Simulation summary

Task: estimate the r2SCAN+U+rVV10 result for C₁₂H₂₀CoN₂O₁₂ (P1̄, triclinic).
Answer: mean Bader basin volume (N) 9.2 Å³, mean Bader basin volume (H) 3.2 Å³, mean Bader basin volume (Co) 9.2 Å³, mean Bader basin volume (C) 9.2 Å³ and mean Bader basin volume (O) 16.6 Å³